DFT results

r2SCAN+U+rVV10 predicts that Ta₂FeS₆ (C2/m, monoclinic) (remark: the magnetic order is undecided) has a total magnetic moment per atom of 0.00 μ_B/atom.

r2SCAN gives Zr₃Ca₅F₂₂ (P2₁2₁2, orthorhombic) an elastic stiffness C44 of 67.5 GPa, an elastic stiffness C55 of 32.4 GPa and an elastic stiffness C66 of 41.1 GPa.

r2SCAN gives Ni₃MgSi₂ (C2/m, monoclinic) a B_0 of 148 GPa.

SG4 gives ordered Sc₀.₅In₀.₂₅Al₀.₂₅N (P2/m, monoclinic) a B_0 of 213 GPa.